Simulation summary

We ran r²SCAN+rVV10 on amorphous Ge–Te–Se (23 at.% Ge, 66 at.% Te and 11 at.% Se) (remark: a learned potential made the glass) and found that its density ρ is 5.256 g cm⁻³, its tensile modulus is 19.062 GPa, its mean coordination number ⟨r⟩ is 2.523, its bond length (mean) is 2.644 Å and its formation energy relative to the pure elements is 0.030 eV/atom.
When La2PrInSbAs2 in #129 is calculated with r2SCAN, the density ρ is 6.28 g cm⁻³ and the DOS at EF is 0.21 per eV per atom.
We ran PBEsol on KO3I in #11 and found that its density ρ is 3.760 g cm⁻³, its mean nearest-neighbour distance is 2.021 Å, its cell length a is 4.317 Å, its lattice parameter b is 6.371 Å, its c lattice constant is 7.183 Å and its conventional-cell β is 106.9 °. As measured, it has a density of 3.89 g/cm³ (monoclinic).
When CeHg3 in #194 is calculated with r2SCAN, the density ρ is 12.2 g cm⁻³.
When TiTa6W5 in #71 is calculated with r2SCAN, the density ρ is 16.81 g cm⁻³, the energy relative to the most stable decomposition products is 13 meV atom⁻¹, the atomization energy per atom is 7.77 eV/atom and the DOS at EF is 0.80 per eV per atom.
When Bi3AsSe2 in #15 is calculated with PBEsol, the density ρ is 8.85 g cm⁻³, the energy relative to the most stable decomposition products is 68 meV atom⁻¹ and the DOS at EF is 0.49 per eV per atom.
We ran r2SCAN on ThPt15In2Sn2 in P4/mmm and found that its density ρ is 17.97 g cm⁻³, its energy relative to the most stable decomposition products is 18 meV atom⁻¹, its atomization energy per atom is 5.68 eV/atom and its DOS at EF is 0.41 per eV per atom.
We ran r2SCAN on SnGe6C in #6 and found that its density ρ is 5.595 g cm⁻³, its mean nearest-neighbour distance is 2.260 Å, its cell length a is 6.375 Å, its lattice parameter b is 3.861 Å, its c lattice constant is 6.830 Å and its conventional-cell β is 90.13 °.
When BaPtH4 in #71 is calculated with r2SCAN, the density ρ is 6.54 g cm⁻³ and the atomization energy per atom is 3.49 eV/atom.
We ran r²SCAN+rVV10 on amorphous Ge–Si–Te–Se (13 at.% Ge, 18 at.% Si, 22 at.% Te and 47 at.% Se) (remark: a learned potential made the glass) and found that its density ρ is 4.15 g cm⁻³.
We ran r²SCAN+U on Sr12Co6GeSi11O42 in #1 and found that its density ρ is 4.06 g cm⁻³ and its energy relative to the most stable decomposition products is 0 meV atom⁻¹.
We ran r²SCAN+rVV10 on amorphous Sn0.58In0.31Ge0.11Ox (remark: a learned potential made the glass) and found that its density ρ is 6.440 g cm⁻³, its tensile modulus is 114.182 GPa, its average cation CN is 5.678, its bond length (mean) is 2.075 Å and its formation energy relative to the pure elements is -1.753 eV/atom.
When Rb2Ni9In2Sn5 in #164 is calculated with r²SCAN+rVV10, the density ρ is 7.32 g cm⁻³, the energy relative to the most stable decomposition products is 70 meV atom⁻¹, the atomization energy per atom is 3.97 eV/atom and the DOS at EF is 0.74 per eV per atom.
When Sc2OsZn in P4/mmm is calculated with r2SCAN, the density ρ is 8.16 g cm⁻³, the energy relative to the most stable decomposition products is -28 meV atom⁻¹, the atomization energy per atom is 4.89 eV/atom and the DOS at EF is 0.51 per eV per atom.
We ran r²SCAN+U on GaVO3 in #15 and found that its density ρ is 5.17 g cm⁻³.
When V15Mn in Cmmm is calculated with r2SCAN, the density ρ is 6.46 g cm⁻³.
When thorium(IV) carbide in #189 is calculated with r2SCAN, the density ρ is 10.94 g cm⁻³, the energy relative to the most stable decomposition products is 334 meV atom⁻¹, the atomization energy per atom is 6.86 eV/atom and the DOS at EF is 0.49 per eV per atom. Experiment gives ThC (cubic, Fm-3m) a density of 10.67 g/cm³ (theoretical) and a cohesive energy of 7.35 eV per atom (atomization energy from thermochemical data at 298 K).
We ran r²SCAN+rVV10 on SiAs4S8 in #216 and found that its density ρ is 3.42 g cm⁻³, its energy relative to the most stable decomposition products is 80 meV atom⁻¹ and its atomization energy per atom is 3.43 eV/atom.
We ran r2SCAN on GaMo4O6 in #127 and found that its density ρ is 7.02 g cm⁻³, its energy relative to the most stable decomposition products is 89 meV atom⁻¹, its atomization energy per atom is 5.55 eV/atom and its DOS at EF is 0.31 per eV per atom.
We ran a learned potential on amorphous Al71La24Si5 oxide and found that its density ρ is 3.898 g cm⁻³, its number of atoms per unit volume is 75.705 atoms/nm³ and its average cation coordination is 4.948.
When La7Zn3N2 in #65 is calculated with r2SCAN, the density ρ is 6.38 g cm⁻³.
We ran r²SCAN+rVV10 on AuRuF7 in #2 and found that its density ρ is 6.06 g cm⁻³, its energy relative to the most stable decomposition products is 89 meV atom⁻¹ and its atomization energy per atom is 3.41 eV/atom.
We ran r²SCAN+rVV10 on Sn3Bi2 in #15 and found that its density ρ is 7.11 g cm⁻³, its energy relative to the most stable decomposition products is 48 meV atom⁻¹, its atomization energy per atom is 3.05 eV/atom and its DOS at EF is 0.03 per eV per atom.
We ran r²SCAN+rVV10 on YRhGaSb3 in P3m1 and found that its density ρ is 7.10 g cm⁻³, its energy relative to the most stable decomposition products is 90 meV atom⁻¹, its atomization energy per atom is 4.28 eV/atom and its DOS at EF is 0.19 per eV per atom.